With DFT (PBE), we obtain for MgO in Fm-3m a volume of the unit cell (Z = 4) of 76.94 Å³ and a volume per atom of 9.618 Å³.
Calculations on Cd2Hg3Se2TeS2 in Pm with Stillinger-Weber (force field) yield a cell volume V of 555.9 Å³, a number of formula units Z of 2 and a volume per atom of 27.80 Å³.
Calculations on InGa2TeSe2 in Cm with rev-vdW-DF2 yield a cell volume of 683.7 Å³, a number of atoms in the cell of 24 and a volume per atom of 28.49 Å³.
With r²SCAN+rVV10, we obtain for Tl2SeBr6 in No. 87 a cell volume V (18 atoms) of 545.6 Å³.
With HSE06+D3, we obtain for Cs2CO3 in No. 14 a cell volume (Z = 4) of 490.1 Å³.
Calculations on Cd3CTe in No. 47 with DFT-LDA yield a volume of the unit cell (Z = 1) of 109.4 Å³.
Calculations on TiTa6C3S6 in No. 12 with DFT (r2SCAN) yield a unit-cell volume of 497.0 Å³, a number of atoms in the cell of 32 and a volume per atom of 15.53 Å³.
With DFT (r2SCAN), we obtain for InBAsBi in No. 160 a unit-cell volume (hexagonal axes) of 296.7 Å³ and a number of formula units Z of 3.
With DFT (PBE), we obtain for TaNiSi2 in No. 31 a unit cell volume (Z = 2) of 107.5 Å³ and a volume per atom of 13.43 Å³.
Calculations on Ni2Si in Pmmn with DFT (PBEsol) yield a unit cell volume of 64.43 Å³ and a number of atoms in the cell of 6.
With DFT (PBEsol), we obtain for VFe2Pt3 in No. 123 a cell volume (6 atoms) of 81.01 Å³.
With PET-MAD-S 1.6 (machine-learned potential), we obtain for Sc2Hf2Al3 in No. 191 a unit cell volume of 138.4 Å³ and a number of atoms in the cell of 7.